Calculated properties

Formula, Symmetry, Method, Result
Nb2Te3, P21/m, r2SCAN+rVV10, unit-cell volume (10 atoms) 245.8 Å³; volume per atom 24.58 Å³
AuZrMgLi, "F4̄3m, #216", r2SCAN, unit-cell volume (16 atoms) 284.3 Å³; volume per atom 17.77 Å³
V5Ir, Cmmm, PBEsol, unit-cell volume (12 atoms) 155.9 Å³
CdAlCl4, P-1, r2SCAN+rVV10, volume of the unit cell (Z = 2) 320.3 Å³; volume per atom 26.69 Å³
CuNiSrSi, "P6₃mc, #186", r2SCAN, cell volume V 151.0 Å³; number of formula units Z 2
NbTi₂Ge₆, "C222, #21", HSE06, cell volume V (18 atoms) 282.8 Å³
AlB3N2P2, P3m1, PBEsol, volume of the unit cell 79.52 Å³; number of atoms in the cell 8
In₂NAs, "P3m1, #156", LDA, unit-cell volume 82.75 Å³; number of formula units Z 1
alpha-Fe, -, rev-vdW-DF2, volume of the unit cell 22.18 Å³; number of atoms in the cell 2; volume per atom 11.09 Å³
OsCuO₄, "P2/c, #13", r2SCAN, unit-cell volume (Z = 2) 125.6 Å³
Sn₂Pt₃, "Pnma, #62", r2SCAN, unit-cell volume (Z = 4) 374.6 Å³; volume per atom 18.73 Å³
InAg₃Cl₈, "C2/m, #12", r2SCAN+rVV10, unit cell volume (Z = 2) 577.2 Å³
chalcopyrite AlCuS₂, -, PET-OMAD-S (machine-learned potential), conventional cell volume (16 atoms) 288.7 Å³; volume per atom 18.05 Å³
U₃Si, "I4/mmm, #139", PBEsol, unit-cell volume (Z = 4) 294.1 Å³
β-LaSc3(BO3)4, R32, r2SCAN+U, unit cell volume (hexagonal axes) 667.8 Å³; number of atoms in the cell 60
GaMoTa₂, "Fm3̄m, #225", PBEsol, volume of the conventional unit cell (16 atoms) 261.3 Å³